First-principles data

formula; symmetry; system; theory; E_f [eV]
Sr₃AlAs₃; No. 64; v_Al⁰, Al-rich limit; r2SCAN+rVV10; 3.34